crystal, space group, functional, result
MnFe6Al, "Cmmm, No. 65", DFT (r2SCAN), E_hull 71 meV/atom; energy of cohesion 4.38 eV atom⁻¹; density of states at the Fermi level 0.46 per eV per atom; Sommerfeld parameter γ from the bare DOS at E_F 8.64 mJ/(mol K²); ρ_calc 7.24 g/cm3
Ni3MoTe4, "P-43m, No. 215", DFT (r2SCAN), E_hull 42 meV/atom; energy of cohesion 3.76 eV atom⁻¹; density of states at the Fermi level 0.67 per eV per atom; Sommerfeld parameter γ from the bare DOS at E_F 12.72 mJ/(mol K²); ρ_calc 6.86 g/cm3; ΔE_f with SOC -0.169 eV atom⁻¹
Pd3Bi2Sb2, C2/m, DFT (r2SCAN), E_hull 89 meV/atom; energy of cohesion 3.38 eV atom⁻¹; density of states at the Fermi level 0.40 per eV per atom; Sommerfeld parameter γ from the bare DOS at E_F 6.51 mJ/(mol K²); ρ_calc 9.97 g/cm3; ΔE_f with SOC -0.213 eV atom⁻¹
Ti10Al3Sb3, "P-62m, No. 189", DFT (r2SCAN), E_hull 51 meV/atom; energy of cohesion 4.55 eV atom⁻¹; density of states at the Fermi level 0.62 per eV per atom; Sommerfeld parameter γ from the bare DOS at E_F 23.4 mJ/(mol K²); ρ_calc 5.41 g/cm3; ΔE_f with SOC -0.466 eV atom⁻¹
Sc2Mn3Si, "P6_3/mmc, No. 194", DFT (r2SCAN), E_hull 39 meV/atom; energy of cohesion 4.11 eV atom⁻¹; density of states at the Fermi level 0.73 per eV per atom; Sommerfeld parameter γ from the bare DOS at E_F 10.26 mJ/(mol K²); ρ_calc 4.86 g/cm3
Hf3Fe2Ag, "P4/mmm, No. 123", DFT (r2SCAN), E_hull 89 meV/atom; energy of cohesion 5.31 eV atom⁻¹; density of states at the Fermi level 0.52 per eV per atom; Sommerfeld parameter γ from the bare DOS at E_F 7.32 mJ/(mol K²); ρ_calc 12.23 g/cm3; ΔE_f with SOC -0.100 eV atom⁻¹
ScMoCr4, "F-43m, No. 216", DFT (r2SCAN), E_hull 254 meV/atom; energy of cohesion 3.68 eV atom⁻¹; density of states at the Fermi level 0.58 per eV per atom; Sommerfeld parameter γ from the bare DOS at E_F 8.16 mJ/(mol K²); ρ_calc 7.08 g/cm3
TaVFe2, "P4/mmm, No. 123", DFT (r2SCAN), E_hull 108 meV/atom; energy of cohesion 5.52 eV atom⁻¹; density of states at the Fermi level 0.81 per eV per atom; Sommerfeld parameter γ from the bare DOS at E_F 7.64 mJ/(mol K²); ρ_calc 10.56 g/cm3; ΔE_f with SOC -0.034 eV atom⁻¹
Sc8C3NS4, R-3m, DFT (r2SCAN), E_hull 1 meV/atom; energy of cohesion 6.19 eV atom⁻¹; density of states at the Fermi level 0.15 per eV per atom; Sommerfeld parameter γ from the bare DOS at E_F 5.4 mJ/(mol K²); ρ_calc 3.73 g/cm3
Ba2CaAg6, P6/mmm, DFT (r2SCAN), E_hull 41 meV/atom; energy of cohesion 2.84 eV atom⁻¹; density of states at the Fermi level 0.34 per eV per atom; Sommerfeld parameter γ from the bare DOS at E_F 7.20 mJ/(mol K²); ρ_calc 6.40 g/cm3
BaSn2, "P6_3/mmc, No. 194", DFT (r2SCAN), E_hull 24 meV/atom; energy of cohesion 3.52 eV atom⁻¹; density of states at the Fermi level 0.10 per eV per atom; Sommerfeld parameter γ from the bare DOS at E_F 0.66 mJ/(mol K²); ρ_calc 5.75 g/cm3; ΔE_f with SOC -0.673 eV atom⁻¹
NiPd14In, "Amm2, No. 38", DFT (r2SCAN), E_hull 44 meV/atom; energy of cohesion 4.12 eV atom⁻¹; density of states at the Fermi level 1.12 per eV per atom; Sommerfeld parameter γ from the bare DOS at E_F 42.2 mJ/(mol K²); ρ_calc 11.5 g/cm3
BaSr2Zn6Al3, P4/mmm, DFT (r2SCAN), E_hull 106 meV/atom; energy of cohesion 2.29 eV atom⁻¹; density of states at the Fermi level 0.46 per eV per atom; Sommerfeld parameter γ from the bare DOS at E_F 12.8 mJ/(mol K²); ρ_calc 4.73 g/cm3
Am2PoO2, "I4/mmm, No. 139", DFT (r2SCAN), E_hull 0.0 meV/atom; energy of cohesion 5.12 eV atom⁻¹; density of states at the Fermi level 0.61 per eV per atom; Sommerfeld parameter γ from the bare DOS at E_F 7.25 mJ/(mol K²); ρ_calc 11.27 g/cm3; ΔE_f with SOC -2.681 eV atom⁻¹
Y2ScAg6, C2/m, DFT (r2SCAN), E_hull 81 meV/atom; energy of cohesion 3.50 eV atom⁻¹; density of states at the Fermi level 0.50 per eV per atom; Sommerfeld parameter γ from the bare DOS at E_F 10.62 mJ/(mol K²); ρ_calc 7.77 g/cm3
K6TaAs4, "P6_3mc, No. 186", r2SCAN+rVV10, E_hull 13 meV/atom; energy of cohesion 2.99 eV atom⁻¹; density of states at the Fermi level 0.86 per eV per atom; Sommerfeld parameter γ from the bare DOS at E_F 22.3 mJ/(mol K²); ρ_calc 3.16 g/cm3; ΔE_f with SOC -0.614 eV atom⁻¹
V2NiPt6, "Fmmm, No. 69", DFT (r2SCAN), E_hull 5 meV/atom; energy of cohesion 5.81 eV atom⁻¹; density of states at the Fermi level 0.67 per eV per atom; Sommerfeld parameter γ from the bare DOS at E_F 14.13 mJ/(mol K²); ρ_calc 17.18 g/cm3; ΔE_f with SOC -0.457 eV atom⁻¹
Ti3ReRh2, "P4/mmm, No. 123", DFT (r2SCAN), E_hull 6 meV/atom; energy of cohesion 6.18 eV atom⁻¹; density of states at the Fermi level 0.58 per eV per atom; Sommerfeld parameter γ from the bare DOS at E_F 8.22 mJ/(mol K²); ρ_calc 10.01 g/cm3; ΔE_f with SOC -0.755 eV atom⁻¹
Ca2MoNi3P4, "P-4m2, No. 115", DFT (r2SCAN), E_hull 69 meV/atom; energy of cohesion 4.58 eV atom⁻¹; density of states at the Fermi level 0.29 per eV per atom; Sommerfeld parameter γ from the bare DOS at E_F 6.7 mJ/(mol K²); ρ_calc 5.26 g/cm3
Ti2ZnIn, P4/mmm, DFT (r2SCAN), E_hull 20 meV/atom; energy of cohesion 3.57 eV atom⁻¹; density of states at the Fermi level 0.34 per eV per atom; Sommerfeld parameter γ from the bare DOS at E_F 3.24 mJ/(mol K²); ρ_calc 6.61 g/cm3
SrSn3, "R-3m, No. 166", DFT (r2SCAN), E_hull 63 meV/atom; energy of cohesion 3.28 eV atom⁻¹; density of states at the Fermi level 0.41 per eV per atom; Sommerfeld parameter γ from the bare DOS at E_F 3.84 mJ/(mol K²); ρ_calc 6.21 g/cm3; ΔE_f with SOC -0.390 eV atom⁻¹
Ag2As2O7, "Fd-3m, No. 227", DFT (r2SCAN), E_hull 92 meV/atom; energy of cohesion 3.67 eV atom⁻¹; density of states at the Fermi level 0.04 per eV per atom; Sommerfeld parameter γ from the bare DOS at E_F 1.1 mJ/(mol K²); ρ_calc 6.90 g/cm3
Ca2Mg3In, "R-3m, No. 166", DFT (r2SCAN), E_hull 18 meV/atom; energy of cohesion 2.22 eV atom⁻¹; density of states at the Fermi level 0.59 per eV per atom; Sommerfeld parameter γ from the bare DOS at E_F 8.34 mJ/(mol K²); ρ_calc 2.73 g/cm3
Ti5Co4Rh, "P4/mmm, No. 123", DFT (r2SCAN), E_hull 1 meV/atom; energy of cohesion 5.27 eV atom⁻¹; density of states at the Fermi level 0.58 per eV per atom; Sommerfeld parameter γ from the bare DOS at E_F 13.7 mJ/(mol K²); ρ_calc 7.04 g/cm3